Q: What does PBE-D3(BJ) give for TON-type SiO2 at 296 K and 1 bar?
A: The lattice energy relative to the quartz form is 7.45 kJ/mol per T.